Calculations on La1 O6 Ru2 Sc1 (space group C2/m) with PBEsol yield a mean density of states in a window of roughly ±0.2 eV centred on E_F of 0.485 states/eV per atom.
Calculations on VSi2 (space group I4/mmm) (on the lattice of VGe2) with r2SCAN+SOC yield a mean density of states in a window of roughly ±0.2 eV centred on E_F of 0.441 states/eV per atom.
Calculations on Al1 Nb1 Ni1 Ru1 (space group I-4m2) (at 6 GPa) with HSE06 yield a mean density of states in a window of roughly ±0.2 eV centred on E_F of 0.105 states/eV per atom.
With PBEsol, we obtain for Ag1 In4 (space group C2/m) a mean density of states in a window of roughly ±0.2 eV centred on E_F of 0.394 states/eV per atom, an orientationally averaged unscreened plasma frequency of 8.972 eV and a direction-averaged ρλ of 8.399 10⁻¹⁶ Ω m².
With optPBE-vdW, we obtain for Mo1 Si1 Zr1 (space group I4/mmm) a mean density of states in a window of roughly ±0.2 eV centred on E_F of 0.561 states/eV per atom.
Calculations on Al1 Ba1 Cu2 S4 (space group I-42m) with r2SCAN yield a mean density of states in a window of roughly ±0.2 eV centred on E_F of 0.484 states/eV per atom.
Calculations on Ni2Te (space group Cmcm) with LDA yield a mean density of states in a window of roughly ±0.2 eV centred on E_F of 1.118 states/eV per atom.
Calculations on bct elemental tin (space group I4/mmm) with MGGAC yield a mean density of states in a window of roughly ±0.2 eV centred on E_F of 0.505 states/eV per atom and a ⟨v_F⟩ of 16.26 10⁵ m/s.
Calculations on Ga1 Ge1 V4 (space group P4/mmm) with HSE06 yield a mean density of states in a window of roughly ±0.2 eV centred on E_F of 0.424 states/eV per atom.
With HSE06, we obtain for Mg1 Pd3 Sc2 (space group P4/mmm) (at 2.5 GPa) (remark: doubtful) a mean density of states in a window of roughly ±0.2 eV centred on E_F of 0.435 states/eV per atom.
With r2SCAN, we obtain for tricopper silicide (Cu3Si) (space group Fm-3m) (keeping the Fe3Si lattice) a mean density of states in a window of roughly ±0.2 eV centred on E_F of 0.204 states/eV per atom, a ⟨v_F⟩ of 11.66 10⁵ m/s, a C11 of 208.1 GPa, a C12 of 209.2 GPa and a C44 of 127.4 GPa.
Calculations on FeCo4Pt (space group P6/mmm) with optB88-vdW yield a mean density of states in a window of roughly ±0.2 eV centred on E_F of 0.855 states/eV per atom, a spin polarization around the Fermi energy of -68.55 % and a largest local spin magnetic moment μ_spin of 2.656 μB.
With LDA, we obtain for Mo1 Pt2 Zr3 (space group P4/mmm) a mean density of states in a window of roughly ±0.2 eV centred on E_F of 0.915 states/eV per atom.
With mBEEF, we obtain for Pt5Sn2 (space group P4/mmm) a mean density of states in a window of roughly ±0.2 eV centred on E_F of 0.187 states/eV per atom.
Calculations on Ag1 S2 Te1 (space group Pmn2_1) (at 3 GPa) with TASK yield a mean density of states in a window of roughly ±0.2 eV centred on E_F of 0.189 states/eV per atom.
Calculations on the (001) surface of Au5Cu6Zn (space group Immm) (11.8 Å film) with HSE06 (remark: doubtful) yield a mean density of states in a window of roughly ±0.2 eV centred on E_F of 0.269 states/eV per atom.